Calculated properties

[Boltzmann equation in r2SCAN] Ag2AuSn5P6 (I-42m), temperature: 300: mean relative phonon linewidth at 300 K (BTE, r2SCAN) = 6.15 %, proportion of κL due to wave-like phonon tunnelling at 300 K (Boltzmann equation, r2SCAN) = 44.49 %
[Boltzmann equation in r2SCAN] Li2ZnMnF6 (R-3): mean relative phonon linewidth at 300 K (BTE, r2SCAN) = 8.11 %